We ran MACE-MPA-0 (machine-learned potential) on LiAlTaP₃ (space group Ama2, #40) and found that its unit-cell volume is 485.5 Å³, its number of atoms in the cell is 24 and its volume per atom is 20.23 Å³.
We ran PBEsol on SmCr₂Si₂ (space group I4/mmm, #139) and found that its unit-cell volume (10 atoms) is 156.7 Å³.
We ran r²SCAN on Sr₃PtP₄ (space group Immm, #71) and found that its unit-cell volume (Z = 2) is 390.1 Å³.
When NbSb₂ (space group C2/m, #12) is calculated with r²SCAN, the unit-cell volume (12 atoms) is 274.9 Å³.
We ran PBE+U on La4Ni3O10 (space group Cmce) and found that its unit-cell volume is 870.4 Å³ and its number of atoms in the cell is 68.
We ran r²SCAN on Pd₂Te₃ (space group R-3m, #166) and found that its unit-cell volume (hexagonal axes, 30 atoms) is 724.8 Å³ and its volume per atom is 24.16 Å³.
When Cu₂CdTiS₂Se₂ (space group Fmm2, #42) is calculated with HSE06, the unit-cell volume is 703.0 Å³ and the number of atoms in the cell is 32.
When In₂TeS₄ (space group I4/m, #87) is calculated with r²SCAN, the unit-cell volume is 373.9 Å³ and the number of atoms in the cell is 14.